Crystal & Symmetry & Functional & Remark & Magnetic moment [μB per formula unit] \\
\hline
MnGa2PbO6 & P-6m2 & GGA-PBE & another spin order may be lower & 3.95 \\
Sn(BF4)2 & I4/m, tetragonal & HSE06+D3 & - & 0.00 \\
Cr2Fe3Ni9P7 & P-6, hexagonal & r2SCAN meta-GGA & the magnetic order is undecided & 8.46 \\
CsAuZn2 & R-3m, rhombohedral & DFT-LDA & - & 0.00 \\
Cs2SiF6 & Fm-3m, cubic & r2SCAN meta-GGA & - & 0.00 \\
ZrIrPtNi & Pmmm & rMS-RPBEl & another spin order may be lower & 0.57 \\
PbPr3Mn4O12 & Pm, monoclinic & r2SCAN meta-GGA & 4f moments left out & 15.0 \\
MgCd3S4 & Pmn21, orthorhombic & r2SCAN meta-GGA & - & 0.00 \\
Mg3O2(SeO3) & Pnma, orthorhombic & r2SCAN+rVV10 & - & 0.00 \\
Y3NpSb4 & Pm-3m, cubic & HSE06 hybrid DFT & another spin order may be lower & 3.85 \\
HgBr2 & Cmc21, orthorhombic & rev-vdW-DF2 & - & 0.00 \\
CaGeO3 perovskite & Pnma, orthorhombic & r2SCAN meta-GGA & - & 0.00 \\
Ti2Ni3C4 & P63/mmc, hexagonal & GGA-PBE & - & 0.00 \\
LaGdCo6B4 & P6/mmm, hexagonal & r2SCAN meta-GGA & another spin order may be lower & 9.06 \\
NiSe2 & C2/m, monoclinic & r2SCAN meta-GGA & - & 0.00 \\
VRhCoPt & Pmmm, orthorhombic & r2SCAN meta-GGA & doubtful & 0.74 \\